Compound & Space group & Case & Theory & Remark & CBM effective mass [mₑ] \\
\hline
In2CS & P-4m2 & - & DFT (PBEsol) & doubtful & 0.05 \\
C8H8ClN3S & P-1 & - & r2SCAN+rVV10 & - & 2.70 \\
Cs$_{3}$Li$_{2}$NpBr$_{9}$ & P-3m1 & - & r2SCAN+rVV10 & - & 9.10 \\
Cu2CoSiS4 & Pc & - & DFT (r2SCAN) & not the ground state; doubtful & 1.93 \\
RbAgPtF$_{6}$ & P312 & - & DFT (r2SCAN) & - & 10.00 \\
C13H10Cl2N2PdS & P-1 & - & r2SCAN+rVV10 & - & 29.00 \\
In$_{3}$Ga$_{2}$P$_{4}$As & I-4m2 & - & DFT (PBEsol) & - & 0.05 \\
Al$_{2}$SeS$_{2}$ & C2/m & - & r2SCAN+rVV10 & - & 0.64 \\
RbVOCl$_{4}$ & C2 & - & hybrid DFT (HSE06) & doubtful & 3.54 \\
K3ZnB5O10 & P2_1/c & - & DFT (r2SCAN) & - & 0.58 \\
Y$_{2}$Zn$_{2}$AsSbO$_{2}$ & P4mm & - & DFT (r2SCAN) & - & 1.14 \\
Cs$_{2}$Se$_{5}$ & C2/m & - & DFT (LDA) & - & 0.27 \\
CsGeTaS$_{5}$ & P-1 & - & GLLB-SC & doubtful & 0.60 \\
Li4NpS5 & I4/m & - & DFT (r2SCAN) & - & 3.00 \\
Tl2ZrI5Cl & I4mm & - & r2SCAN+rVV10 & - & 1.10 \\
RbK5Cl6 & C2/m & - & r2SCAN+rVV10 & - & 0.45 \\
LiCuU2O2Se2 & P-4m2 & - & DFT (r2SCAN) & - & 0.79 \\
MgNiNpO$_{6}$ & C2/c & - & r2SCAN+U & - & 29.00 \\
Mn$_{2}$Ta$_{2}$O$_{7}$ & C2/m & - & r2SCAN+U & - & 2.90 \\
BaLaCuS$_{3}$ & Pnma & - & DFT (r2SCAN) & - & 0.86 \\
RbAlBiH & P3m1 & - & SG4 & - & 0.05 \\
ordered Li$_{2}$Te$_{0.5}$S$_{0.5}$ & P4/mmm & - & DFT (r2SCAN) & - & 0.39 \\
magnesium metagermanate & R32 & - & r2SCAN+rVV10 & - & 0.33 \\
Au$_{3}$NbTe$_{4}$ & P-43m & - & SCAN & - & 0.57 \\
InGa3S4 & R3m & at 4 GPa & r2SCAN+D3(BJ) & - & 0.48 \\
NaBaP & F-43m & - & DFT (PBEsol) & - & 0.23 \\
C$_{10}$H$_{16}$Li$_{4}$N$_{2}$O$_{10}$ & P-1 & - & r2SCAN+rVV10 & - & 9.60 \\
CaZn$_{3}$S$_{2}$Se$_{2}$ & Amm2 & - & DFT (r2SCAN) & - & 0.19 \\
Ga$_{2}$SeS$_{2}$ & Cc & - & DFT (r2SCAN) & - & 0.26 \\
BiTeAt & P3m1 & - & r2SCAN+rVV10 & - & 0.32 \\
NaTl$_{2}$PuI$_{6}$ & R3 & - & r2SCAN+rVV10 & - & 19.00 \\
CaP$_{2}$S$_{6}$ & C2/c & - & DFT (r2SCAN) & - & 1.80 \\